Calculated properties

When tetragonal Eu2SrSbBr3 [P4/mmm] is calculated with r²SCAN+rVV10, the formation energy per atom is -1.96 eV per atom.
When monoclinic Th4SiAs3 [P2/c] is calculated with r²SCAN+rVV10, the formation energy per atom is -1.41 eV per atom.
When tetragonal Pb4CGe3 [P-4m2] is calculated with PET-OMat-S (machine-learned potential), the formation energy per atom is 0.64 eV per atom.
When Cu2PdO4 [C2/m] is calculated with r²SCAN+U, the formation energy per atom is -0.60 eV per atom.
We ran optB88-vdW on trigonal ordered Rb0.5K0.5AgTe [P-3m1] and found that its formation energy per atom is -0.71 eV per atom.
When orthorhombic FeNiRb2S4 [Fddd] is calculated with r²SCAN+rVV10, the formation energy per atom is -0.91 eV per atom.
When Cs4LaAc3Se8 [R-3m] is calculated with r²SCAN+rVV10, the formation energy per atom is -2.10 eV per atom.
When BaMoO3 [C2221] is calculated with r²SCAN+U, the formation energy per atom is -2.57 eV per atom. When BaMoO3 (Pm-3m) is measured, the formation enthalpy is -289 kcal/mol, or -2.506 eV/atom (298 K).
When CuAsSe [Pbcn] is calculated with rev-vdW-DF2 (remark: doubtful: it includes the strain energy of another functional's geometry), the formation energy per atom is -0.10 eV per atom.
When orthorhombic ReW2B6 [Cmcm] is calculated with DFT-r2SCAN, the formation energy per atom is -0.39 eV per atom.
We ran DFT-r2SCAN on rhombohedral Ca2MgB2O6 [R-3m] and found that its formation energy per atom is -3.00 eV per atom.
When rhombohedral ordered Mg0.75Cd0.25Br2 [R-3m] is calculated with r²SCAN+rVV10, the formation energy per atom is -1.54 eV per atom.
When hexagonal AuYSi [P6_3mc] is calculated with SCAN (remark: doubtful), the formation energy per atom is -1.08 eV per atom.
We ran r²SCAN+U on monoclinic PuNiZnO6 [C2/c] and found that its formation energy per atom is -1.77 eV per atom.
We ran DFT-r2SCAN on Sc5In2Si2 [Cmce] and found that its formation energy per atom is -0.65 eV per atom.
We ran DFT-PBEsol on tetragonal AlAgSiS4 [I-4] and found that its formation energy per atom is -0.72 eV per atom.